Simulation summary

DFT-r2SCAN predicts that the Ba-Pd-Ga compound BaPd2Ga3 [Cmcm] has an ε2 at 0.5 eV excluding the intraband (Drude) term of 68, an ε2 at 0.75 eV excluding the intraband (Drude) term of 44, an ε2 at 1 eV excluding the intraband (Drude) term of 24, an ε2 at 1.25 eV excluding the intraband (Drude) term of 21, an ε2 at 1.5 eV excluding the intraband (Drude) term of 24 and an ε2 at 2 eV excluding the intraband (Drude) term of 19.
DFT-r2SCAN predicts that Hf3Ni4 [I4/mmm] has a crystal density of 12.08 g cm⁻³, a ⟨dNN⟩ of 2.617 Å, a cell length a of 3.251 Å, a c of 20.03 Å and an average first-shell bond length around the Hf site of 2.911 Å.
DFT-HSE06 gives the (100) surface plane of YInO3 (yttrium indium oxide) [Pnma] (5.8 Å film) a surface electron affinity of 3.22 eV.
DFT-r2SCAN predicts that the Ca-Ag-Sn compound CaAg6Sn2 [P4/mmm] (on the lattice of SrAg6Sn2) has a N(E) within ~0.2 eV of EF of 0.284 states/eV per atom.
r2SCAN+rVV10 gives Sb4Se5S [R-3m] a crystal density of 5.69 g cm⁻³, a signed distance to the hull of all other phases (positive above) of 21 meV per atom and a cohesion energy of 3.05 eV per atom.
DFT-r2SCAN predicts that the Zr-Au-Al compound Zr2Au4Al3 [Cmce] has a g(EF) of 0.51 per eV per atom.
DFT-HSE06 gives Ni6O8Si [Fm-3m] a theoretical direct gap Eg^dir of 5.06 eV, a crystal density of 5.97 g cm⁻³ and a signed distance to the hull of all other phases (positive above) of 7 meV per atom.
DFT-r2SCAN predicts that the Tb-Mg compound TbMg2 [P6_3/mmc] has a partial DOS of Tb 5d states at EF per eV and Tb atom of 1.82.
r2SCAN+U predicts that NiPdGaF6 [C2/c] has a Ni 3d PDOS per atom integrated over occupied states of 8.1, an occupied Ni 3d band centre relative to the VBM of -4.70 eV, a Pd 4d PDOS per atom integrated over occupied states of 9.0, an occupied Pd 4d band centre relative to the VBM of -0.98 eV, a Ga 4s PDOS per atom integrated over occupied states of 0.4 and an occupied Ga 4s band centre relative to the VBM of -9.36 eV.
r2SCAN+rVV10 gives KTl2Sn2Br7 (potassium thallium tin bromide) [Imm2] an E above hull of 81 meV per atom, a cohesion energy of 2.91 eV per atom, a crystal density of 4.59 g cm⁻³ and a formation energy E_f calculated with spin–orbit coupling (SOC) of -0.968 eV per atom.
DFT-HSE06 gives Co4InO8 (cobalt indium oxide) [Cm] a theoretical band gap of 1.99 eV.
r2SCAN+rVV10 predicts that BaEuF2I2 [P4mm] has a theoretical band gap of 1.30 eV.
DFT-HSE06 gives the Ti-Co compound TiCo [Pm-3m] (-1.2% uniaxial strain along [111]) (remark: doubtful) a magnetic moment per atom of 0.45 μB/atom.
PBEsol+DMFT predicts that the (110) surface plane of eta-Mn3N2 (5.9 Å film) (remark: not the ground state) has a maximum long-time d-shell magnetic moment in the paramagnetic phase of 4.463 Bohr magnetons and a maximum equal-time d-shell moment of 4.526 Bohr magnetons.
DFT-r2SCAN predicts that V6IrPt [Pm-3] has a color coordinate L* of 85, a CIE a* of 0.00, a CIE b* of 3 and a C* of 3.
DFT-r2SCAN gives the Ca-Pd-Sn compound Ca2PdSn2 [P4/mbm] a partial DOS of Ca 3d states at EF per eV and Ca atom of 0.20, a partial DOS of Pd 4d states at EF per eV and Pd atom of 0.20, a partial DOS of Sn 5s states at EF per eV and Sn atom of 0.033 and a partial DOS of Sn 5p states at EF per eV and Sn atom of 0.24.